Computed values

formula	symmetry	theory	number of interstitial electrons per formula unit
Ce2Pa2O7 (cerium protactinium oxide)	Fd-3m	r²SCAN	0.03
Zr	R-3m	r²SCAN	0.02
Ca2La3Sb3	P63/mcm	r2SCAN+rVV10	0.28
Ba5AgZn2 intermetallic	I4/mcm	r²SCAN	0.07
YO (yttrium oxide)	Pmmn	r²SCAN	0.05
BaSrNi intermetallic	C2/m	r2SCAN+rVV10	0.03
Cs4PaO4	C2/m	r2SCAN+rVV10	0.18